{"formula": "ordered Ba₀.₅Ca₀.₅", "sg": "Fd-3m, #227", "xc": "r2SCAN", "occupation n_5p per Ba atom": 6.0, "E_F-referenced center of mass of the occupied Ba 5p partial DOS [eV]": -14.61}
{"formula": "Cs₃LiCr₂Br₉", "sg": "P-3m1, #164", "xc": "HSE06", "theoretical minimum direct band gap [eV]": 0.47}
{"formula": "NiPt₃B₂", "sg": "C2/m, #12", "xc": "r2SCAN", "shear modulus of elasticity [GPa]": 65.6, "Young's modulus E [GPa]": 181, "lateral contraction ratio ν": 0.38, "density [g/cm3]": 15.2, "bulk modulus B [GPa]": 246, "elastic anisotropy (universal index)": 3.4}
{"formula": "Au₃SnP₇", "sg": "P2₁/m, #11", "case": "positive charge carriers (holes)", "xc": "r2SCAN+SOC", "remark": "The undoped crystal's own electrons and holes change the coefficient by 10 μV/K or more up to 10¹⁹ per cm³ at 300 K, up to 10²⁰ at 600 K and up to 10²⁰ at 900 K, and the second set's often at heavier doping and lower temperature too. Those values, of which some even have their sign reversed, hang on the gap, and on giving electrons and holes the same relaxation time. r2SCAN usually makes a gap too narrow. HSE06 gives these bands a gap of 0.47 eV", "Seebeck coefficient S at T = 300 K and doping concentration 1e+18 cm⁻³ [μV K⁻¹]": 88, "Seebeck coefficient S at T = 300 K and doping concentration 1e+19 cm⁻³ [μV K⁻¹]": 267, "Seebeck coefficient S at T = 300 K and doping concentration 1e+20 cm⁻³ [μV K⁻¹]": 121, "Seebeck coefficient S at T = 300 K and doping concentration 1e+21 cm⁻³ [μV K⁻¹]": 24}
{"formula": "ordered GeTe₀.₅Se₀.₅", "sg": "R-3m, #166", "xc": "r2SCAN+rVV10", "average volume per atom [Å^3/atom]": 24.0}
{"formula": "CuBSe₂(101) covered by CaSO₄(100)", "xc": "r2SCAN+rVV10", "work of separation [J/m2]": 0.30, "shortest nearest-neighbor distance across the interface [Å]": 2.11, "potential step due to the interface dipole [eV]": -0.49}
{"formula": "Sc₆Ru₅Ir", "sg": "Immm, #71", "xc": "r2SCAN", "DOS(E_F) (with SOC) [per eV per atom]": 0.63, "cohesion energy calculated with SO coupling [eV per atom]": 5.75}
{"formula": "glassy As₅Se₁₀S₈₅ (at.%)", "xc": "r2SCAN+rVV10", "remark": "a learned potential made the glass", "harmonic lattice specific heat C_V at 500 K [J/(g K)]": 0.611, "harmonic lattice specific heat C_V at 600 K [J/(g K)]": 0.620}
{"formula": "zirconium dioxide", "sg": "P4/nbm, #125", "xc": "r2SCAN", "energy above the convex hull [meV per atom]": 36, "E_coh per atom [eV per atom]": 7.50, "density [g/cm3]": 6.10, "measured": "ZrO2 (monoclinic, P21/c): cohesive energy 7.562 eV per atom (0 K); ZrO2 (phase not stated): density 5.89 g/cm³"}
{"formula": "La3IrIn3Sn2", "sg": "P-62m", "xc": "r2SCAN", "shear modulus of elasticity [GPa]": 43.7, "Young's modulus E [GPa]": 108, "lateral contraction ratio ν": 0.24, "density [g/cm3]": 8.19, "bulk modulus B [GPa]": 69.0, "elastic anisotropy (universal index)": 0.24}
{"formula": "Sr3Te2S", "sg": "I4/mmm", "case": "at 300 K", "xc": "r2SCAN+rVV10", "phonon frequency below which 50% of the heat is carried for a grain size of 100 nm [cm^-1]": 69, "phonon frequency below which 90% of the heat is carried for a grain size of 100 nm [cm^-1]": 109}
{"formula": "Fe3B7O14", "sg": "Cc", "case": "at 300 K", "xc": "r2SCAN+U", "median mean free path (MFP) of heat-conducting phonons [nm]": 120, "median v_g of heat-carrying phonons [km/s]": 4.6, "median relaxation time τ of the heat carriers [ps]": 20}
{"formula": "TiNi4Pt7", "sg": "P-1", "xc": "r2SCAN", "net magnetization [T]": 0.31, "degree of spin polarisation at the Fermi energy [%]": -45}
{"formula": "thorium oxyselenide", "sg": "P4/nmm, #129", "xc": "r2SCAN", "magnitude of e²qQ/h at the O site [MHz]": 0.167, "highest nuclear quadrupole resonance frequency of oxygen [MHz]": 0.050, "principal EFG component V_zz at the Se site [×10²¹ V/m²]": -3.17, "η_Q(Se)": 0.00}
{"formula": "Sc₄ZrFe₅", "sg": "P4/mmm, #123", "case": "P = 4 GPa", "xc": "r2SCAN", "remark": "doubtful: the run may have ended in a false, metastable or unconverged electronic or spin state", "net magnetic moment μ [μB per atom]": 0.41}
{"formula": "InAsSe", "sg": "Pnma, #62", "case": "positive charge carriers (holes)", "xc": "r2SCAN+SOC", "remark": "The undoped crystal's own electrons and holes change the coefficient by 10 μV/K or more up to 10¹⁸ per cm³ at 900 K, and the second set's often at heavier doping and lower temperature too. Those values hang on the gap, and on giving electrons and holes the same relaxation time. r2SCAN usually makes a gap too narrow. HSE06 gives these bands a gap of 1.22 eV", "maximum power factor per unit relaxation time (PF/τ) at 300 K [×10¹⁰ W/(m K² s)]": 13, "maximum power factor per unit relaxation time (PF/τ) at 600 K [×10¹⁰ W/(m K² s)]": 28, "maximum power factor per unit relaxation time (PF/τ) at 900 K [×10¹⁰ W/(m K² s)]": 37}